DFT results

When ScLiB2C2 (Imm2) is calculated with DFT (r2SCAN), the magnetic moment is 0.00 μB/formula unit.